Computed values

When In<sub>3</sub>B<sub>2</sub>As<sub>5</sub> (Imm2) is calculated with HSE06, the volume of the unit cell (20 atoms) is 430.5 Å³. We ran MACE-MPA-0 (machine-learned potential) on AlRu<sub>4</sub>Ta<sub>3</sub> (R-3m) and found that its unit cell volume (hexagonal axes) is 365.9 Å³, its number of formula units Z is 3 and its volume per atom is 15.25 Å³. When Zr7W6O30 (P3) is calculated with PBEsol, the unit cell volume (43 atoms) is 596.1 Å³. We ran HSE06 on Ag<sub>8</sub>Ti (I4/mmm) (remark: doubtful: the cell isn't fully relaxed) and found that its volume of the conventional unit cell is 323.3 Å³ and its number of atoms in the cell is 18. When MoSr<sub>3</sub>O<sub>6</sub> (P1) is calculated with r2SCAN, the unit-cell volume is 853.2 Å³, the number of atoms in the cell is 60 and the volume per atom is 14.22 Å³. We ran r2SCAN+SOC on GaNb<sub>2</sub>Ti (P4/mmm) and found that its unit cell volume is 67.09 Å³ and its number of formula units Z is 1. We ran PBE on Ga<sub>5</sub>Li<sub>13</sub> (P-3m1) and found that its unit cell volume (Z = 1) is 285.7 Å³. We ran SevenNet-l3i5 (machine-learned potential) on Ga<sub>2</sub>AsSb (R3m) and found that its unit cell volume (hexagonal axes) is 633.8 Å³ and its number of formula units Z is 6. We ran PBEsol on Ga<sub>6</sub>CuCdCa<sub>2</sub> (C222) and found that its conventional cell volume is 381.9 Å³, its number of formula units Z is 2 and its volume per atom is 19.10 Å³. We ran HSEsol on WI<sub>2</sub>Cl<sub>4</sub> (Cm) and found that its cell volume V (14 atoms) is 445.8 Å³. We ran PET-OMat-S (machine-learned potential) on Zn<sub>2</sub>BeSSe<sub>2</sub> (P3m1) and found that its cell volume V is 122.9 Å³, its number of atoms in the cell is 6 and its volume per atom is 20.48 Å³. When gallium mononitride (P6<sub>3</sub>/mmc) is calculated with GFN1-xTB (tight binding), the unit-cell volume (4 atoms) is 45.30 Å³.